DFT results

| formula | space group | method | ε″ (interband, 0.5 eV) | ε″ (interband, 0.75 eV) | ε″ (interband, 1 eV) | ε″ (interband, 1.25 eV) | ε″ (interband, 1.5 eV) | ε″ (interband, 2 eV) |
|---|---|---|---|---|---|---|---|---|
| SnAu6CuBa2 | C2/m | DFT (r2SCAN) | 65 | 39 | 29 | 24 | 18 | 15 |